Computed values

PtNi2Al3 [P4/mmm]; MS2; conventional cell volume (6 atoms) 75.22 Å³; volume per atom 12.54 Å³